First-principles data

triclinic C$_{19}$H$_{10}$BrCl$_{3}$O (P$\bar{1}$, No. 2) was studied in r2SCAN+rVV10, where its energy above the ground-state hull equals 242 meV per atom, its cohesive energy equals 5.27 eV/atom and its crystallographic density D$_{x}$ equals 1.78 g/cm^3.

Within r²SCAN, tetragonal TiNbSb (I4mm, No. 107) is found to have a lattice parameter a of 3.546 Å, a c-axis lattice parameter of 8.870 Å, a crystallographic density D$_{x}$ of 7.817 g/cm^3, a mean nearest-neighbour distance of 2.900 Å and a d$_{min}$(Nb–any atom) of 2.891 Å.

Ba(OH)Br (Pnma) was studied in r²SCAN, where its elastic stiffness C11 equals 50.1 GPa, its elastic stiffness C12 equals 16.8 GPa, its elastic stiffness C13 equals 16.0 GPa, its elastic stiffness C22 equals 58.7 GPa, its elastic stiffness C23 equals 17.4 GPa and its elastic stiffness C33 equals 27.7 GPa.

Within r2SCAN+SOC, tetragonal Mg$_{2}$Pd$_{3}$Zn (P4/mmm, No. 123) is found to have an electronic density of states near the Fermi level (within about 0.2 eV) of 0.288 states/eV per atom.

Within r²SCAN, triclinic AgMnInTe$_{3}$ (P1, No. 1) (remark: doubtful) is found to have a hole eff. mass (directional harmonic avg.) of 0.726 m₀.

monoclinic GaSb$_{4}$As$_{5}$ (Cm, No. 8) was studied in LDA, where its cell volume per atom equals 30.5 A^3/atom.

Samarium incorporated on the platinum sublattice in Rb₂Pt₃S₄ (Fmmm, no. 69) (Wyckoff site 8e at 0.25, 0.25, 0, growth conditions giving the lowest defect formation energy) was studied in r2SCAN+rVV10 with HSE06 band edges, where its midgap formation energy equals 2.27 eV.

monoclinic Ti$_{4}$Mo$_{2}$Ga$_{3}$C$_{3}$ (C2/c, No. 15) was studied in r²SCAN, where its Ti-3d N(E$_{F}$) per eV per Ti atom equals 0.51, its Mo-4d N(E$_{F}$) per eV per Mo atom equals 0.58, its Ga-4s N(E$_{F}$) per eV per Ga atom equals 0.009, its Ga-4p N(E$_{F}$) per eV per Ga atom equals 0.12 and its C-2p N(E$_{F}$) per eV per C atom equals 0.056.

Within r2SCAN+rVV10, monoclinic C$_{8}$H$_{3}$F$_{2}$MnO$_{5}$ (P2$_{1}$/c, No. 14) is found to have an energy above the ground-state hull of 448 meV per atom, a cohesive energy of 5.29 eV/atom and a crystallographic density D$_{x}$ of 1.94 g/cm^3.

tetragonal CuZn$_{2}$GaSe$_{4}$ (I$\bar{4}$, No. 82) was studied in r²SCAN, where its cell volume per atom equals 22.2 A^3/atom.

Within r2SCAN+rVV10, hexagonal CaIn$_{2}$Sb$_{2}$ (P6$_{3}$/mmc, No. 194) is found to have a ρλ figure of merit along the worst transport axis of 477 ×10⁻¹⁶ Ω m².

rhombohedral HfSnS$_{2}$ (R$\bar{3}$m, No. 166) was studied in r²SCAN, where its number of electrons in occupied 5d states per Hf atom equals 2.9, its number of electrons in occupied 5s states per Sn atom equals 1.8, its normalized first moment of the occupied Sn 5s projected density of states about E$_{F}$ equals -6.53 eV, its number of electrons in occupied 5p states per Sn atom equals 2.0, its normalized first moment of the occupied Sn 5p projected density of states about E$_{F}$ equals -3.00 eV and its number of electrons in occupied 3p states per S atom equals 4.6.

Within LDA, cubic perovskite CaNbO$_{3}$ is found to have an electronic density of states near the Fermi level (within about 0.4 eV) of 0.242 states/eV per atom.

rhombohedral Ba$_{2}$CaB$_{6}$O$_{12}$ (R$\bar{3}$, No. 148) was studied in r²SCAN, where its average Bader volume of Ba equals 24.6 Å^3, its average Bader volume of Ca equals 11.8 Å^3, its average Bader volume of B equals 1.6 Å^3 and its average Bader volume of O equals 15.9 Å^3.

Within r2SCAN+rVV10, orthorhombic La$_{4}$SiSbN (Cmcm, No. 63) is found to have an elastic stiffness C44 of 16.4 GPa, an elastic stiffness C55 of 42.4 GPa and an elastic stiffness C66 of 24.5 GPa.

Within r2SCAN with spin–orbit coupling, orthorhombic Ca$_{2}$InGaO$_{5}$ (Cmc2$_{1}$, No. 36) is found to have a r2SCAN band gap with spin-orbit coupling of 3.13 eV.

orthorhombic Ba$_{8}$RhAu$_{2}$Ga (Cmmm, No. 65) was studied in r²SCAN, where its width of the hyperbolic frequency range equals 0.00 eV and its ⟨ε$_{2}$^inter⟩ (800–2500 nm) equals 24.

Within HSE06 with spin–orbit coupling, holes in orthorhombic CsClO$_{4}$ (remark: The holes are so heavy that they may hop rather than move in bands, which the calculation assumes) is found to have a Seebeck coefficient α for a doping density of 1e+18/cm³ at 900 K of 930 uV/K, a Seebeck coefficient α for a doping density of 1e+19/cm³ at 900 K of 731 uV/K, a Seebeck coefficient α for a doping density of 1e+20/cm³ at 900 K of 533 uV/K and a Seebeck coefficient α for a doping density of 1e+21/cm³ at 900 K of 334 uV/K.

Within r²SCAN, tetragonal Ti$_{3}$Rh$_{4}$Zn (P4/mmm, No. 123) is found to have a reflectance at a wavelength of 450 nm of 51 %, a reflectance at a wavelength of 550 nm of 47 %, a reflectance at a wavelength of 633 nm of 47 % and a reflectance at a wavelength of 650 nm of 46 %.

Within r2SCAN+rVV10 and r2SCAN, AgAuAl2Te4 (I-4) (remark: signs depend on the cell's orientation) is found to have an e14 coefficient of 0.18 C/m², an e15 coefficient of -0.02 C/m², an e31 coefficient of 0.02 C/m² and an e36 coefficient of -0.02 C/m².

tetragonal Ni$_{2}$PtCo (P4/mmm, No. 123) was studied in HSE (remark: doubtful: the cell isn't fully relaxed), where its net spin moment equals 1.08 Bohr magnetons per atom.

monoclinic FeRu$_{2}$Co$_{2}$Pt$_{4}$ (Cm, No. 8) was studied in BEEF-vdW, where its net spin moment equals 0.88 Bohr magnetons per atom.

Holes in hexagonal LiAsF$_{6}$·3H$_{2}$O (P6$_{3}$mc, No. 186) was studied in r2SCAN with spin–orbit coupling, where its Seebeck coefficient α for a doping density of 1e+18/cm³ at 600 K equals 755 uV/K, its Seebeck coefficient α for a doping density of 1e+19/cm³ at 600 K equals 556 uV/K, its Seebeck coefficient α for a doping density of 1e+20/cm³ at 600 K equals 358 uV/K and its Seebeck coefficient α for a doping density of 1e+21/cm³ at 600 K equals 160 uV/K.

Within HSE, orthorhombic KSr$_{3}$Br$_{7}$ (Cmcm, No. 63) is found to have a calculated lowest direct bandgap of 4.96 eV and a calculated E$_{g}$ (with SOC) of 4.91 eV.